Computed values

Calculations on BaSrGa4 (Immm) with r²SCAN yield a computed band-gap energy of 0.00 eV.
With HSE06, we obtain for ScCo4In (P63mc) a computed band-gap energy of 0.00 eV.
Calculations on TiSn2Se6 (C2/m) (using the ZrSn2Se6 cell parameters) with LDA yield a computed band-gap energy of 0.00 eV.
As measured, Mg0.5Zn0.5O (alloy) has a band gap of 4.5 eV (film). With GW (G0W0 from r²SCAN), we obtain for MgZnO2 (I41/amd) (-2.25% biaxial strain in the (001) plane, other dimensions held) a computed band-gap energy of 4.39 eV.
Calculations on ScInAl2N4 (Cmmm) (at p = 6 GPa) with HSE06 yield a computed band-gap energy of 3.26 eV.
Calculations on Li2BaGeSeS3 (Cm) with HSE06 yield a computed band-gap energy of 2.96 eV.
Calculations on CaGeBr (R-3m) with HSE06 yield a computed band-gap energy of 0.79 eV.
Calculations on YVIr2Al (I-4m2) with HSEsol yield a computed band-gap energy of 0.00 eV.
Calculations on Zn3MoO5 (P3) with r²SCAN yield a computed band-gap energy of 0.97 eV.
Calculations on Ag2PdGaF6 (P-1) with r²SCAN yield a computed band-gap energy of 1.11 eV.
Calculations on CuTiN2 (Pnma) with GGA-PBEsol yield a computed band-gap energy of 0.00 eV.
With HSE06, we obtain for KYCoBr6 (C2) a computed band-gap energy of 4.01 eV.